Simulation summary

crystal  symmetry  case  method  remark  result  experimental value
YLa₅C₃Se₃  Cm  -  r²SCAN  -  conduction-band effective mass 0.42 mₑ  -
NaPbLaBr6  P-31c  -  r2SCAN+rVV10  -  ΔEf -1.71 eV per atom  -
filled beta-Mn-type Rh₂Mo₃N  -  -  r²SCAN  -  CIELAB lightness 86; redness (a*) 0.00; CIELAB b* 1; chroma in the CIE L*a*b* colour space 2  -
iridarsenite (IrAs₂)  -  -  r²SCAN  -  elastic constant C44 101 GPa; elastic constant C55 93.8 GPa; elastic constant C66 119 GPa; elastic constant C15 13.6 GPa; elastic constant C25 -19.6 GPa; elastic constant C35 -29.9 GPa  -
Co₄EuLiP₄  P4/mmm  -  r²SCAN  -  Fermi-level DOS projected onto Eu 5d orbitals (per eV per Eu atom) 0.47; Fermi-level DOS projected onto Eu 4f orbitals (per eV per Eu atom) 0.66; Fermi-level DOS projected onto Co 3d orbitals (per eV per Co atom) 0.77; Fermi-level DOS projected onto P 3p orbitals (per eV per P atom) 0.28  -
NbNi3Zn2  P4/mmm  -  r²SCAN  -  shortest Ni–Zn bond length 2.47 Å; shortest Nb–Ni bond length 2.69 Å  -
IrHgRbF₆  P312  -  r²SCAN  -  Rb 4p orbital occupancy per atom 6.0; occupied Rb 4p band center relative to the valence band maximum -9.73 eV; Hg 5d orbital occupancy per atom 9.9; occupied Hg 5d band center relative to the valence band maximum -5.97 eV; Ir 5d orbital occupancy per atom 6.8; occupied Ir 5d band center relative to the valence band maximum -1.92 eV  -
Al₂Ag₂Te₃S  C2  -  r2SCAN+rVV10  -  average Bader charge of Ag 0.24 e; average Bader charge of Al 2.10 e; average Bader charge of Te -1.10 e; average Bader charge of S -1.39 e  -
KPO₃NH₃  P2₁/c  -  r²SCAN  -  average Bader charge of K 0.89 e; average Bader charge of P 3.78 e; average Bader charge of O -1.57 e; average Bader charge of N -1.49 e; average Bader charge of H 0.51 e  -
Rh₄Sr₃Sb₄  I4̄3m  -  r²SCAN  -  Fermi-level DOS projected onto Sr 4d orbitals (per eV per Sr atom) 0.25; Fermi-level DOS projected onto Rh 4d orbitals (per eV per Rh atom) 0.65; Fermi-level DOS projected onto Sb 5s orbitals (per eV per Sb atom) 0.026; Fermi-level DOS projected onto Sb 5p orbitals (per eV per Sb atom) 0.36  -
U3Ru2NiAl3  P-62m  -  vdW-DF-cx+SOC  -  DOS within ~0.2 eV of EF 1.801 states/eV per atom; largest on-site spin moment 1.149 μ_B; largest single-atom μ_orb (magnitude) 1.487 μ_B  -
AuAgCuMg  F4̄3m  -  r²SCAN  metallic, and in good metals electrons carry most of the heat  bulk/shear modulus ratio 4.73; longitudinal speed of sound 3.68 km/s; shear wave velocity 1.49 km/s; average sound velocity 1.69 km/s; Debye temp. 200 K; κph,min 0.59 W m⁻¹ K⁻¹  -
Al₂Ga₅P₃Sb₄  R3m  pressurized to 1.5 GPa  r²SCAN  -  minimum optical phonon frequency ω_min at the Γ point (imaginary modes negative) 31.07 cm⁻¹  -
a-Ni₅₀W₁₇Ta₈B₂₅ (at.%)  -  -  r²SCAN  a learned potential made the glass  dens. 11.9 g cm⁻³  -
CuAs₂ (001) surface  P2₁/c  CuAs-terminated, with As beneath, from the bulk band edges  HSE  -  valence band maximum below the vacuum level 5.14 eV  -
10H-SiC  P3m1  temp. 300 K  r²SCAN  -  κL,a 390 W m⁻¹ K⁻¹; b-direction phonon thermal conductivity kph 390 W m⁻¹ K⁻¹; κL along c 260 W m⁻¹ K⁻¹  SiC (4H, P63mc): thermal conductivity 345 W/(m K) (single crystal, along c, 300 K, semi-insulating); SiC (6H, P63mc): thermal conductivity 490 W/(m K) (single crystal, in the basal plane, 300 K, high purity)